Calculated properties

According to r²SCAN+rVV10 with HSE06 band edges, arsenic-site tellurium (Te_As) in LaAs₂ (P2₁/c) (site 4e at 0.46 0.15 0.67, in the growth that favours it most) has a formation energy in the +1 charge state with the Fermi level at the valence band maximum of 0.60 eV, a formation energy in the 0 charge state with the Fermi level at the valence band maximum of 0.86 eV and a formation energy in the -1 charge state with the Fermi level at the valence band maximum of 1.11 eV.
According to DFT (r2SCAN), InPt₂Mg₄Si (P-6m2) has an optical absorption per unit volume of a small spherical particle in water between 400 and 700 nm of 17 μm²/μm³ and an optical absorption per unit volume of a small spherical particle in water between 700 and 1350 nm of 4.9 μm²/μm³.
According to strained cells' levels (r²SCAN, without spin-orbit coupling), ordered BeTe₀.₆Se₀.₄ (I-4m2) has a deformation potential constant for holes of 3.7 eV.
At the DFT (r2SCAN) level, Ga₄MgY₅ (P4/mmm) shows a ρ × λ (worst axis) of 40.2 ×10⁻¹⁶ Ω m².
According to r²SCAN+rVV10, SnPb₃Se₃Te (R3m) (-1% biaxial strain in the (0001) plane) has a V/N of 29.4 Å3/atom.
At the r²SCAN+U level, IrPtCoO₆ (P-31c) shows a DOS at EF of 0.15 per eV per atom.
According to r²SCAN+U+rVV10, C₃H₃MnNaO₆ (P2₁3) has a NN H–C separation of 1.11 Å, a NN C–O separation of 1.25 Å, a NN Mn–O separation of 2.19 Å and a NN Na–O separation of 2.32 Å.
At the DFT (r2SCAN) level, IrCa₂O₄ (I4₁/acd) shows a plasma energy ħω_p of 2.23 eV, a r.m.s. Fermi speed of 2.84 ×10⁵ m/s, a product of electrical resistivity ρ and carrier mean free path λ of 30.7 ×10⁻¹⁶ Ω m², a lowest free-carrier plasma energy of 0.24 eV, a largest intraband plasma frequency of 2.72 eV and a ρλ product along the best axis of 20.6 ×10⁻¹⁶ Ω m².